Simulation summary

- NiInSn [F-43m, No. 216]: PET-OMat-S (machine-learned potential) lowest optical phonon frequency at Γ (imaginary shown as negative) 133.2 cm^-1
- AuInBi [P3m1], neutral Au-on-Bi antisite (next to 4 Au, 3 Bi and 3 In), 36-atom cell: PBEsol density of electronic states g(E) within roughly 0.4 eV on either side of the Fermi level 0.389 states/eV per atom
- CoIrS4 [P2_1/c, No. 14]: r2SCAN avg. Bader vol. (Co) 10.2 Å^3, avg. Bader vol. (Ir) 15.3 Å^3, avg. Bader vol. (S) 16.1 Å^3
- FePd6Zn5 [C2/m, No. 12]: r2SCAN minimum distance between any two atoms 2.617 Å
- ilmenite-type zinc tin trioxide [R-3, No. 148], Al-for-Sn substitution: r2SCAN with HSE06 band edges (remark: further charges may be stable) emission linewidth at room temperature for electron capture by the 0 charge state 0.67 eV
- Sc2AgSi2 [P4/mbm, No. 127]: PBEsol D_calc 4.88 g/cm^3, E_hull (compound itself excluded from the hull) 18 meV atom⁻¹, total DOS at the Fermi energy 0.54 per eV per atom
- Ba3PbSn4O12 [R3m, No. 160]: r2SCAN enthalpy of formation -2.23 eV per atom
- SrLaS2F [P4/nmm, No. 129]: r2SCAN shifted to the HSE06 gap RI (long-wavelength limit) 2.18, electronic contribution to the dielectric constant 4.75, refractive index at 589 nm 2.27, zero-frequency electronic birefringence Δn(0) 0.094, 589 nm birefringence 0.131, E_onset (direct absorption, α = 1/μm) 2.87 eV
- Cu2CdSnTe3S [Cm, No. 8]: HSE06 theoretical min. direct gap 0.69 eV
- TaW3 [Immm, No. 71], neutral Ta monovacancy, Ta-rich: r2SCAN (remark: ends as W on Ta's site beside a vacancy of W) formation energy before geometry optimization 5.19 eV, change in net magnetic moment 0.0 μB
- Cs2NaGdH2F4 [P-3m1, No. 164]: an estimate of Ce³⁺'s light (r2SCAN+U ΔSCF and a learned potential's force constants) estimated Stokes shift for trivalent cerium 0.23 eV, estimated PL linewidth of each Ce(III) doublet component at room temperature 301 meV
- Na3CeY2S6 [C2/m, No. 12]: r2SCAN average partial charge on sodium by Bader partitioning 0.87 e, average partial charge on cerium by Bader partitioning 1.87 e, average partial charge on yttrium by Bader partitioning 2.04 e, average partial charge on sulfur by Bader partitioning -1.42 e